## AgHg2GaSe4 (I-42m)
LDA results
bulk modulus: 61 GPa

## ordered Cd0.5Zn0.5SiSb2 (I-4)
PBEsol results
bulk modulus: 54 GPa

## Pt3Zn8 (C2/m)
r2SCAN results
bulk modulus: 153 GPa

## YPdAu4 (F-43m)
HSE06 results
bulk modulus: 131 GPa

## GaSiO3 (C2/c)
r2SCAN results
bulk modulus: 131 GPa

## BeZnSn2As4 (I-42m)
r2SCAN results
bulk modulus: 66 GPa

## Y2CuAl2 (C2/m)
r2SCAN results
bulk modulus: 75 GPa

## Ba2Pd3P3 (Immm)
r2SCAN results
bulk modulus: 88 GPa

## Tl4SnTe3 (I4/mcm)
r2SCAN+rVV10 results
bulk modulus: 34 GPa

## Y3CuGa2Al3 (P-62m)
r2SCAN results
bulk modulus: 86 GPa

## SrAu4In2 (I4/mmm)
PET-MAD-S 1.6 (machine-learned potential) results
bulk modulus: 74 GPa

## Zr4C2BiAs (P-6m2)
r2SCAN results
bulk modulus: 142 GPa

## hcp Tb (P63/mmc)
MS2 results
bulk modulus: 41 GPa
experimental value: bulk modulus 39.9 GPa

## TaPdS2 (R-3m)
PET-OMat-S (machine-learned potential) results
bulk modulus: 99 GPa

## C6H20CoN2O12 (P-1)
r2SCAN+U+rVV10 results
bulk modulus: 27 GPa

## Pt2NbAl (P4/mmm)
r2SCAN results
bulk modulus: 228 GPa

## LaRhAs (P63/mmc)
r2SCAN results
bulk modulus: 109 GPa

## PdGeSb (P21/c)
r2SCAN results
bulk modulus: 101 GPa

## Y2MnNi4P3 (P-4m2)
r2SCAN results
bulk modulus: 147 GPa

## CsCl-type IrAl
HSE06 results
bulk modulus: 258 GPa

## Y12MnCo4Pb (Immm)
r2SCAN results
bulk modulus: 55 GPa

## LiMg4Pd4GeSb3 (R3m)
r2SCAN+rVV10 results
bulk modulus: 92 GPa

## Pb3CdTe4 (Cmmm)
PBEsol results
bulk modulus: 47 GPa

## Sc3TiRu4 (P4/mmm)
r2SCAN results
bulk modulus: 168 GPa